- Fm-3m NaCl (110)/I4/mmm Dy2O2Te (103): r²SCAN+rVV10 ideal work of separation 0.666 J/m², shortest interatomic distance across the interface 2.28 Å, interface dipole (ID) -1.30 eV
- P63/mmc TaS2(0001) on Fdd2 Y3Ge5(010), fit 2: r²SCAN+rVV10 ideal work of separation 1.44 J/m², shortest interatomic distance across the interface 2.45 Å, contact potential difference V_CPD 2.54 eV
- P42/nmc HfO2 (101)/Fd-3m Ge (111), fit 2: r²SCAN+rVV10 ideal work of separation 1.04 J/m², shortest interatomic distance across the interface 1.90 Å, interface dipole (ID) -1.03 eV
- P63/mmc Ti (0001)/Fddd TiSi2 (111), fit 3: r²SCAN+rVV10 ideal work of separation 3.84 J/m², shortest interatomic distance across the interface 2.40 Å, contact potential difference V_CPD 0.0780 eV
- P63/mmc InGaO3 (0001)/I-42d CuInSe2 (101): r²SCAN+rVV10 ideal work of separation 0.658 J/m², shortest interatomic distance across the interface 2.09 Å, interface dipole (ID) -0.243 eV
- P63/mmc K3Sb(0001) on P63/m Ba4Ta2O9(0001): r²SCAN+rVV10 ideal work of separation 1.03 J/m², shortest interatomic distance across the interface 2.62 Å, interface dipole (ID) 0.579 eV
- NiAl (110)–Ti-ended 211 MAX-structured Ti2AlC (0001) interface: r²SCAN+rVV10 ideal work of separation 4.19 J/m², work of adhesion (lesser of the work of separation and twice the metal surface energy) 4.00 J/m², Young–Dupré contact angle 0 degrees, interface distance d_int 2.28 Å
- P6/mmm HfB2(11-20) on Fm-3m Cu(100), fit 4: r²SCAN+rVV10 ideal work of separation 3.83 J/m², shortest interatomic distance across the interface 2.13 Å, contact potential difference V_CPD -0.223 eV
- R3m BaTiO3 (11-20)/Pm-3m PbTiO3 (110): r²SCAN+rVV10 ideal work of separation 2.83 J/m², shortest interatomic distance across the interface 2.07 Å, interface dipole (ID) 0.41 eV
- Fm-3m Ni (111)/P63/mmc Ru (0001): r²SCAN+rVV10 ideal work of separation 4.78 J/m², shortest interatomic distance across the interface 2.38 Å, contact potential difference V_CPD 0.0460 eV
- Pmmn Ag3Sn (001)/Fm-3m Cu (111): r²SCAN+rVV10 ideal work of separation 2.20 J/m², shortest interatomic distance across the interface 2.46 Å, contact potential difference V_CPD -0.503 eV
- Pm-3m NdZn (111)/P63/mmc Mg (0001): r²SCAN+rVV10 ideal work of separation 1.62 J/m², shortest interatomic distance across the interface 2.63 Å, contact potential difference V_CPD -0.230 eV